Calculated properties

Formula, Symmetry, Method, Result
K2NiF4-type Ca2GeO4, I4/mmm, DFT-r2SCAN, unit-cell volume (14 atoms) 164.0 Å³; volume per atom 11.71 Å³
BaCaScTaO6, F-43m, MACE-MPA-0 (machine-learned potential), unit-cell volume (40 atoms) 552.1 Å³; volume per atom 13.80 Å³
HfFe2Sn3, No. 65, DFT-r2SCAN, unit-cell volume 233.4 Å³; number of atoms in the cell 12
Tl3PaNp2S6, No. 12, r²SCAN+rVV10, unit-cell volume 645.8 Å³; number of formula units Z 2